First-principles data

delta-TiN | r²SCAN (remark: metallic, and in good metals electrons carry most of the heat) | electronic thermal conductivity by Wiedemann Franz at 300 K 44 W/(m K) | bulk over shear modulus 1.47 | longitudinal sound speed 10.2 km/s | transverse sound speed 6.11 km/s | mean sound speed 6.76 km/s | Debye temperature 951 K | minimum lattice thermal conductivity 2.8 W/(m K) [experiment: longitudinal speed of sound = 9.4 km/s (Brillouin scattering), transverse speed of sound = 5.72 km/s (Brillouin scattering), Debye temperature = 636 K (B1, calorimetric, computed per mole of metal atoms, not per mole of all atoms, low-temperature specific heat)]